Formula  Space group  Method  Result
SnPtS₄  P3m1, No. 156  r2SCAN+D3(BJ)  volume of the conventional unit cell (6 atoms) 126.4 Å³
TiMo₃C₂P₂  P3m1, No. 156  optPBE-vdW  volume of the conventional unit cell 102.7 Å³; number of formula units Z 1; volume per atom 12.84 Å³
Pd₃Ir  Pm3̄m, No. 221  DFT-PBE  volume of the conventional unit cell (Z = 1) 59.99 Å³; volume per atom 15.00 Å³
SrS  R3m, No. 160  MS1  volume of the conventional unit cell (hexagonal axes) 339.0 Å³; number of atoms in the cell 12
In12Se3S  R-3m  DFT-HSE06  volume of the conventional unit cell (hexagonal axes) 1282 Å³; number of atoms in the cell 48
PbSiCSn  Cm, No. 8  DFT-PBEsol  volume of the conventional unit cell 497.7 Å³; number of atoms in the cell 24
ScZnAlO₄  R3m, No. 160  SevenNet-l3i5 (machine-learned potential)  volume of the conventional unit cell (hexagonal axes) 233.7 Å³; number of atoms in the cell 21
Rh₂Ge  Pnma, No. 62  r2SCANh  volume of the conventional unit cell 165.0 Å³; number of atoms in the cell 12